Calculated properties

Mn2NbAl (space group P4/mmm)
functional: r²SCAN
Drude plasma energy ħΩ_p: 4.24 eV
Fermi-surface rms average of vF: 4.33 ×10⁵ m/s
resistivity–mean free path product (ρλ): 12.8 ×10⁻¹⁶ Ω m²
min. plasma freq.: 3.77 eV
highest plasma frequency ωp in any direction: 5.04 eV
figure of merit ρλ along the optimal transport axis: 9.58 ×10⁻¹⁶ Ω m²

Ga9Rh2Sc3 (space group Immm, No. 71)
functional: r²SCAN
Drude plasma energy ħΩ_p: 3.07 eV
Fermi-surface rms average of vF: 4.25 ×10⁵ m/s
resistivity–mean free path product (ρλ): 24.9 ×10⁻¹⁶ Ω m²
min. plasma freq.: 2.72 eV
highest plasma frequency ωp in any direction: 3.48 eV
figure of merit ρλ along the optimal transport axis: 22.5 ×10⁻¹⁶ Ω m²

B4MoTa2Ti3 (space group Amm2, No. 38)
functional: r²SCAN
Drude plasma energy ħΩ_p: 4.01 eV
Fermi-surface rms average of vF: 3.70 ×10⁵ m/s
resistivity–mean free path product (ρλ): 11.8 ×10⁻¹⁶ Ω m²
min. plasma freq.: 3.49 eV
highest plasma frequency ωp in any direction: 4.85 eV
figure of merit ρλ along the optimal transport axis: 8.01 ×10⁻¹⁶ Ω m²

Ge2Pt7Zn (space group I4/mmm, No. 139)
functional: r²SCAN
Drude plasma energy ħΩ_p: 3.80 eV
Fermi-surface rms average of vF: 4.23 ×10⁵ m/s
resistivity–mean free path product (ρλ): 16.5 ×10⁻¹⁶ Ω m²
min. plasma freq.: 3.69 eV
highest plasma frequency ωp in any direction: 3.85 eV
figure of merit ρλ along the optimal transport axis: 16.3 ×10⁻¹⁶ Ω m²

Al9CaNi (space group P63/mmc, No. 194)
functional: r²SCAN
Drude plasma energy ħΩ_p: 4.63 eV
Fermi-surface rms average of vF: 7.18 ×10⁵ m/s
resistivity–mean free path product (ρλ): 17.3 ×10⁻¹⁶ Ω m²
min. plasma freq.: 4.51 eV
highest plasma frequency ωp in any direction: 4.86 eV
figure of merit ρλ along the optimal transport axis: 16.4 ×10⁻¹⁶ Ω m²

GaLa4Mg (space group Pm, No. 6)
functional: r²SCAN
Drude plasma energy ħΩ_p: 2.52 eV
Fermi-surface rms average of vF: 2.89 ×10⁵ m/s
resistivity–mean free path product (ρλ): 24.7 ×10⁻¹⁶ Ω m²
min. plasma freq.: 2.04 eV
highest plasma frequency ωp in any direction: 2.98 eV
figure of merit ρλ along the optimal transport axis: 18.2 ×10⁻¹⁶ Ω m²

Au4CaSc (space group P4/mmm, No. 123)
functional: r²SCAN
Drude plasma energy ħΩ_p: 4.73 eV
Fermi-surface rms average of vF: 6.18 ×10⁵ m/s
resistivity–mean free path product (ρλ): 14.4 ×10⁻¹⁶ Ω m²
min. plasma freq.: 4.49 eV
highest plasma frequency ωp in any direction: 5.17 eV
figure of merit ρλ along the optimal transport axis: 12.2 ×10⁻¹⁶ Ω m²

YNi4CuSn2 (space group R-3m)
functional: r²SCAN
Drude plasma energy ħΩ_p: 4.59 eV
Fermi-surface rms average of vF: 4.91 ×10⁵ m/s
resistivity–mean free path product (ρλ): 12.1 ×10⁻¹⁶ Ω m²
min. plasma freq.: 3.25 eV
highest plasma frequency ωp in any direction: 5.13 eV
figure of merit ρλ along the optimal transport axis: 9.81 ×10⁻¹⁶ Ω m²

C2Cr3 (space group Cmcm, No. 63)
functional: r²SCAN
Drude plasma energy ħΩ_p: 2.83 eV
Fermi-surface rms average of vF: 2.67 ×10⁵ m/s
resistivity–mean free path product (ρλ): 17.3 ×10⁻¹⁶ Ω m²
min. plasma freq.: 1.31 eV
highest plasma frequency ωp in any direction: 3.71 eV
figure of merit ρλ along the optimal transport axis: 10.4 ×10⁻¹⁶ Ω m²

Au2Ba6NiPt (space group R3, No. 146)
functional: r²SCAN
Drude plasma energy ħΩ_p: 1.63 eV
Fermi-surface rms average of vF: 3.05 ×10⁵ m/s
resistivity–mean free path product (ρλ): 60.8 ×10⁻¹⁶ Ω m²
min. plasma freq.: 1.57 eV
highest plasma frequency ωp in any direction: 1.73 eV
figure of merit ρλ along the optimal transport axis: 55.9 ×10⁻¹⁶ Ω m²

Mg2TiRh3 (space group Cmmm)
functional: r²SCAN
Drude plasma energy ħΩ_p: 4.42 eV
Fermi-surface rms average of vF: 5.97 ×10⁵ m/s
resistivity–mean free path product (ρλ): 15.7 ×10⁻¹⁶ Ω m²
min. plasma freq.: 4.35 eV
highest plasma frequency ωp in any direction: 4.51 eV
figure of merit ρλ along the optimal transport axis: 15.6 ×10⁻¹⁶ Ω m²

AlHo2Si2 (space group Immm, No. 71)
functional: r²SCAN
Drude plasma energy ħΩ_p: 4.09 eV
Fermi-surface rms average of vF: 5.34 ×10⁵ m/s
resistivity–mean free path product (ρλ): 17.4 ×10⁻¹⁶ Ω m²
min. plasma freq.: 3.20 eV
highest plasma frequency ωp in any direction: 5.12 eV
figure of merit ρλ along the optimal transport axis: 12.0 ×10⁻¹⁶ Ω m²